{"compound": "SrLaZnNbO6", "space_group": "P1", "method": "DFT-HSE06", "remark": "doubtful", "conventional cell volume [Å³]": 127.6, "number of formula units Z": 1}
{"compound": "Sr₂AsI", "space_group": "R3̄m", "method": "DFT-PBEsol", "cell volume (hexagonal axes) [Å³]": 415.7, "number of atoms in the cell": 12}
{"compound": "CsNaPtAs2", "space_group": "Cmcm", "method": "DFT-HSE06", "volume of the unit cell [Å³]": 558.7, "number of atoms in the cell": 20}
{"compound": "LaAuSb", "space_group": "P6₃/mmc", "method": "DFT-r2SCAN", "unit cell volume (12 atoms) [Å³]": 325.7}
{"compound": "Gd₇LuSi₆O₂₄", "space_group": "R3", "method": "DFT-HSE06", "unit cell volume (hexagonal axes, 114 atoms) [Å³]": 1468}
{"compound": "Ag₃TeS₃", "space_group": "P2₁/m", "method": "DFT-r2SCAN", "unit cell volume [Å³]": 326.6, "number of atoms in the cell": 14}
{"compound": "rock-salt AgCl", "method": "PBE+D3", "volume of the unit cell [Å³]": 169.0, "number of formula units Z": 4}
{"compound": "RbSnTe₂S", "space_group": "P1̄", "method": "DFT-HSE06", "unit cell volume (Z = 2) [Å³]": 392.5}
{"compound": "Ba₃Ag₂Sn₂", "space_group": "C2/m", "method": "DFT-r2SCAN", "volume of the conventional unit cell [Å³]": 499.9, "number of formula units Z": 2}
{"compound": "CrSnS₂", "space_group": "R3̄m", "method": "DFT-PBEsol", "remark": "not the ground state", "volume of the unit cell (hexagonal axes) [Å³]": 242.2, "number of atoms in the cell": 12, "volume per atom [Å³]": 20.18}
{"compound": "Dy₄Ni₉Si₄P", "space_group": "R3̄m", "method": "DFT-PBE", "unit-cell volume (hexagonal axes) [Å³]": 774.9, "number of atoms in the cell": 54}
{"compound": "Pd3In4", "space_group": "I4/mmm", "method": "DFT-PBEsol", "unit cell volume [Å³]": 257.9, "number of formula units Z": 2}
{"compound": "CH2N4", "space_group": "P1", "method": "vdW-DF3-opt1", "conventional cell volume (7 atoms) [Å³]": 69.32}
{"compound": "Hf₄Mn₃Ir", "space_group": "Pmmm", "method": "DFT-PBEsol", "unit cell volume (8 atoms) [Å³]": 125.3}
{"compound": "ScInS₂Cl₂", "space_group": "P2/c", "method": "DFT-r2SCAN", "unit cell volume [Å³]": 297.2, "number of atoms in the cell": 12}
{"compound": "Ra₄SrO₅", "space_group": "I4/m", "method": "AM05", "unit cell volume (Z = 2) [Å³]": 437.1}
{"compound": "CaMgIn", "space_group": "P4/nmm", "method": "DFT-PBEsol", "volume of the conventional unit cell [Å³]": 162.8, "number of atoms in the cell": 6}
{"compound": "Ni₅As", "space_group": "C2/m", "method": "DFT-r2SCAN", "cell volume V [Å³]": 131.4, "number of atoms in the cell": 12, "volume per atom [Å³]": 10.95}
{"compound": "ThZn₄", "space_group": "I4/mmm", "method": "PET-OMat-S (machine-learned potential)", "unit-cell volume (Z = 2) [Å³]": 189.6}
{"compound": "HfAgGa", "space_group": "P6̄m2", "method": "DFT-HSE06", "unit cell volume (Z = 1) [Å³]": 54.15}
{"compound": "Ta₃VO₁₀", "space_group": "Cm", "method": "DFT-PBEsol", "cell volume V [Å³]": 488.2, "number of atoms in the cell": 28}
{"compound": "alpha-CsCl", "space_group": "Pm3̄m", "method": "DFT-r2SCAN", "unit cell volume [Å³]": 70.91, "number of formula units Z": 1}
{"compound": "HfTiVN₃", "space_group": "P3m1", "method": "RPBE", "cell volume V [Å³]": 61.66, "number of atoms in the cell": 6}
{"compound": "LiPr₂Ni₂", "space_group": "P4/mbm", "method": "DFT-r2SCAN", "unit cell volume [Å³]": 218.1, "number of atoms in the cell": 10}